BiAlS3 [P21/m] by PBEsol → bulk modulus K 43 GPa
cubic Pt(111)/orthorhombic MgGeN2(100) interface by r2SCAN+rVV10 → smallest cross-interface atomic separation 2.10 Å, potential step due to the interface dipole 1.32 eV
cubic Zn4B6O13 [I-43m] by r2SCAN → electron effective mass 0.66 mₑ
monoclinic HgCd2Te3 (33-1) surface [Cc], HgCd2Te3 termination above HgCd2Te3, from the bulk band edges by r2SCAN+rVV10 → surface electron affinity (EA) 4.8 eV
I-43d Bi4Ge3O12(100) on Fd-3m MgIn2S4(100) by r2SCAN+rVV10 → work of separation W_sep 1.05 J m-2, smallest cross-interface atomic separation 1.89 Å, potential step due to the interface dipole -0.21 eV
Hf [P63/mmc] by r2SCAN → shear modulus 54.9 GPa, E 140 GPa, Poisson's ratio ν 0.28, density ρ 13.2 g/cc, bulk modulus of elasticity 106 GPa, Ranganathan–Ostoja-Starzewski anisotropy index 0.10; vs lab value: Hf (hcp, P63/mmc): shear modulus 56 GPa, Young's modulus 138 GPa, Poisson's ratio 0.3, density 13.36 g/cm³, bulk modulus 109 GPa (polycrystal, 298 K)
hexagonal Ti3GeC2 [P6_3/mmc] by r2SCAN → bulk modulus K 188 GPa; vs lab value: bulk modulus 179 GPa (anvil cell compression)
monoclinic Sc4InGaN6 [P2/m] by PET-OMat-S (machine-learned potential) → G_VRH 102.4 GPa, VRH-averaged elastic modulus E 259.9 GPa, Poisson's ratio from the Hill-averaged bulk and shear moduli 0.270, longitudinal sound velocity v_l (polycrystalline) 7.760 km s⁻¹, polycrystalline transverse sound velocity 4.358 km s⁻¹, Debye temperature from elastic constants 639.4 K
rubicline (RbAlSi3O8) by HSE06 → theoretical lowest direct bandgap 6.88 eV, theoretical energy gap including spin-orbit interaction 6.80 eV
tetragonal ScZrP2 [P4/mmm] by HSE06 → lowest q = 0 optical phonon frequency ν_opt (minus sign if imaginary) 141.1 1/cm
tetragonal HfTaMnFe [P4mm] by r2SCAN → modulus of the Fe atomic spin moment with SO coupling 1.02 Bohr magnetons
orthorhombic CsCeF4 [Pnma] by r2SCAN+U → μ_0M_s 0.11 T
tetragonal Ru4AlSi3 [I4/mmm] by r2SCAN → volume per atom 12 Å3/atom
tetragonal VO (001) surface [P4/nmm], 4.5 Å film by mBEEF (remark: doubtful) → surface energy σ -0.1 J m-2
orthorhombic AgCuZrSe3 [Cmcm] by r2SCAN → mean Bader effective charge Q_B of Ag 0.48 e, mean Bader effective charge Q_B of Cu 0.30 e, mean Bader effective charge Q_B of Zr 2.00 e, mean Bader effective charge Q_B of Se -0.93 e
amorphous aluminum lanthanum hafnium oxide (La/(Al+La+Hf) = 0.32, Hf/(Al+La+Hf) = 0.23) by r2SCAN+rVV10 (remark: a learned potential made the glass; this method failed its lab check; its conductivities tend to be low) → AF thermal conductivity at 100 K 0.372 W/(m·K), AF thermal conductivity at 150 K 0.519 W/(m·K), AF thermal conductivity at 200 K 0.628 W/(m·K), AF thermal conductivity at 250 K 0.707 W/(m·K), AF thermal conductivity at 400 K 0.834 W/(m·K), AF thermal conductivity at 500 K 0.874 W/(m·K)